Calculated properties

CsOH (Cmc21) by r²SCAN → density 4.47 g/cm³, energy above competing phases -166 meV/atom, cohesive energy 3.36 eV/atom
tellurium(VI) oxide (TeO₃) (R3̄, #148) by r²SCAN+rVV10 → density 5.31 g/cm³, cohesive energy 3.70 eV/atom; vs experimental value: TeO3 (α): density = 5.07 g/cm³
LiMo2Te4F (P63/mmc) by r²SCAN+rVV10 → density 6.67 g/cm³, energy above competing phases 104 meV/atom, cohesive energy 3.99 eV/atom
NiMn₂Cr₂Se₆ (R3̄, #148) by r²SCAN → calculated least direct gap 0.62 eV
RbCoO₂ (C2, #5) by r²SCAN+U → net moment 0.00 μB/atom
KBa₂TaO₅ (P4/nmm, #129) by r²SCAN → density 6.14 g/cm³, cohesive energy 5.90 eV/atom
HfSbI (Pmmn, #59) by r²SCAN+D4 → density 7.21 g/cm³, energy above competing phases 116 meV/atom, states at Fermi level 0.13 per eV per atom
TaIn₈S (P3̄m1, #164) by r²SCAN+rVV10 → density 7.76 g/cm³, cohesive energy 3.44 eV/atom, states at Fermi level 0.42 per eV per atom
CsSbO₂ (C2/c, #15) by HSE06+D3 → calculated least direct gap 3.50 eV, density 5.28 g/cm³, energy above competing phases -46 meV/atom
ZnBe₂N₂ (R3̄m, #166) by r²SCAN → mass of the electrons' large polaron 0.459 mₑ, mass of the holes' large polaron 1.442 mₑ, Fröhlich coupling α of the electrons 0.69, binding of the electrons' large polaron 51.9 meV, Fröhlich coupling α of the holes 1.07, binding of the holes' large polaron 82.6 meV
NbO₂(ClO₂) (Cc, #9) by r²SCAN+rVV10 → lowest optical vibration 54 cm⁻¹, highest vibration at Γ, with the longitudinal shift 928 cm⁻¹, total width of the hyperbolic ranges 596 cm⁻¹, lowest polar vibration 151 cm⁻¹
AgI2 (R-3m) by HSE → calculated least direct gap 1.14 eV
MgZnSe₂ (R3̄m, #166) by HSEsol → calculated band gap 1.16 eV
ReRh₂Pt (P4mm, #99) by GGA-PBEsol → density 17.29 g/cm³, states at Fermi level 1.05 per eV per atom
Ti₂NbN₃ (P6₃/mmc, #194) by r²SCAN → net moment 0.00 μB/atom
B1 barium monosulfide by GGA-PBEsol → lattice constant a 6.343 Å, density 4.410 g/cm³, mean distance to the nearest neighbour 3.171 Å, shortest distance from S to its first shell of neighbours 3.171 Å, longest distance from S to its first shell of neighbours 3.171 Å; vs experimental value: a = 6.37 Å (rocksalt, 298 K), density = 4.3 g/cm³ (cubic, 293 K)
NaCoAlF₆ (R3, #146) by r²SCAN+U → net moment 0.00 μB/atom
LuBiO₂I₂ (P4mm, #99) by r²SCAN+rVV10 → density 7.82 g/cm³, energy above competing phases 62 meV/atom, cohesive energy 4.60 eV/atom
BaBiPo₂Te (P4/nmm, #129) by rev-vdW-DF2 → volume 37.6 Å³/atom
Bi₂NiTiO₆ (R3, #146) by r²SCAN+U → net moment 0.00 μB/atom
epsilon-cobalt monosilicide by GGA-PBEsol → longitudinal speed of sound in a polycrystal 7.767 km/s, transverse speed of sound in a polycrystal 4.328 km/s, elastic Debye temperature 654.2 K; vs experimental value: Debye temperature = 510 K (calorimetric)
LaPd₂Be (Cmcm, #63) by r²SCAN → density 8.24 g/cm³, cohesive energy 4.63 eV/atom, states at Fermi level 0.47 per eV per atom
pentaniobium trisilicide (Nb₅Si₃) (I4/mcm, #140) by GGA-PBE → net moment 0.00 μB/atom
2H-stannic sulfide, two-dimensional crystal, 3-layer-thick film by rVV10 → cleavage energy 0.36 J/m2